Computed values

Task: estimate the r2SCAN result for AlCoH6 (R-3, rhombohedral).
Answer: density 2.80 g/cm³ and cohesive energy 2.72 eV/atom

Q: What does r2SCAN give for BBeFeMn (Pmc2_1, orthorhombic)?
A: The density is 6.17 g/cm³, the energy above competing phases is 68 meV/atom, the cohesive energy is 4.72 eV/atom and the states at Fermi level is 0.27 per eV per atom.

Q: What does PBE give for CsCd4As3 (P4/mmm)?
A: The density is 5.79 g/cm³, the energy above competing phases is -15 meV/atom and the cohesive energy is 1.84 eV/atom.

Q: What does r2SCAN give for InMn2NaS4 (P-3m1, trigonal)?
A: The density is 3.68 g/cm³, the energy above competing phases is 14 meV/atom and the cohesive energy is 3.82 eV/atom.

Q: What does r2SCAN give for MoRe2W (Fm-3m, cubic)?
A: The density is 17.71 g/cm³, the energy above competing phases is 83 meV/atom, the cohesive energy is 7.11 eV/atom and the states at Fermi level is 0.79 per eV per atom.

Q: What does r2SCAN give for Mg2NiRu3Sn2 (R3m)?
A: The density is 8.84 g/cm³, the cohesive energy is 4.37 eV/atom and the states at Fermi level is 0.355 per eV per atom.

Task: estimate the r2SCAN result for FeLaSi2 (Cmcm, orthorhombic).
Answer: density 5.60 g/cm³, energy above competing phases 3 meV/atom, cohesive energy 5.06 eV/atom and states at Fermi level 0.39 per eV per atom

Task: estimate the r2SCAN+U+rVV10 result for Cs2MnPdCl6 (I4/mmm).
Answer: density 3.95 g/cm³ and energy above competing phases 46 meV/atom

Task: estimate the r2SCAN result for Cs3Li2O10Tl5 (P3m1, trigonal).
Answer: density 8.17 g/cm³, energy above competing phases 53 meV/atom and cohesive energy 3.30 eV/atom

Q: What does r2SCAN give for InPO4·H2O (P-1)?
A: The density is 4.07 g/cm³, the energy above competing phases is -3 meV/atom and the cohesive energy is 4.60 eV/atom.
Measurements on InPO4·H2O (P-1) find a density of 4.088 g/cm³ (triclinic, calculated from X-ray cell).

Task: estimate the r2SCAN+rVV10 result for HgRb6S4 (P6_3mc, hexagonal).
Answer: density 3.83 g/cm³, energy above competing phases -33 meV/atom and cohesive energy 2.79 eV/atom
When it is measured, the density is 3.8 g/cm³ (hexagonal).

Task: estimate the r2SCAN+rVV10 result for AuBaP (P6_3/mmc, hexagonal).
Answer: density 7.98 g/cm³, cohesive energy 4.23 eV/atom and states at Fermi level 0.08 per eV per atom